Simulation summary

Calculations on PuPd2GeSi (I4mm) with r²SCAN yield an EFG Vzz (Pd) of -0.44 ×10²¹ V/m², a (Vxx − Vyy)/Vzz at the Pd site of 0.88, an abs(CQ) for Pd of 7.01 MHz, a highest NQR transition frequency for Pd of 1.89 MHz, an EFG Vzz (Ge) of 4.10 ×10²¹ V/m² and a (Vxx − Vyy)/Vzz at the Ge site of 0.32. Calculations on RbNaMnCl6 (P312) with r²SCAN+U+rVV10 yield an EFG Vzz (Cl) of 20.7 ×10²¹ V/m², a (Vxx − Vyy)/Vzz at the Cl site of 0.10, an abs(CQ) for Cl of 40.9 MHz and a highest NQR transition frequency for Cl of 20.5 MHz.